Simulation summary

At the DFT-r2SCAN level, CuFe₂Se₄ (Fd3̄m, No. 227) shows a density of 5.95 g/cm³. According to r2SCAN+rVV10, Cu₂TiO₃(SeO₃) (P1̄, No. 2) has a density of 4.95 g/cm³, an energy above competing phases of 47 meV/atom and a cohesive energy of 4.84 eV/atom. According to DFT-r2SCAN, Ba₅Ni (Cm, No. 8) has a density of 3.89 g/cm³. According to DFT-r2SCAN, Ru₂CuSn (P3, No. 143) has a density of 10.73 g/cm³, an energy above competing phases of 91 meV/atom, a cohesive energy of 4.91 eV/atom and a states at Fermi level of 0.44 per eV per atom. According to r2SCAN+U, cubic MnZrF6 (Fm-3m) has a density of 3.08 g/cm³. Experiment gives it a density of 3.177 g/cm³ (cubic, ordered ReO3 type, X-ray density). According to DFT-PBEsol, La₄Pd₃PtBi₄ (P4̄3m, No. 215) has a density of 9.849 g/cm³, a mean distance to the nearest neighbour of 2.960 Å, a lattice constant a of 6.849 Å and a mean distance from the La site to its 4 nearest neighbours of 2.966 Å. At the DFT-r2SCAN level, Mg₁₅Ti₂O₁₄NF₄ (P2/m, No. 10) shows a density of 3.67 g/cm³, an energy above competing phases of 26 meV/atom, a cohesive energy of 5.33 eV/atom and a states at Fermi level of 0.04 per eV per atom. At the DFT-r2SCAN level, amorphous Zr–W (61 at.% Zr and 39 at.% W) (remark: a learned potential made the glass; some cells are partly ordered) shows a density of 10.3 g/cm³.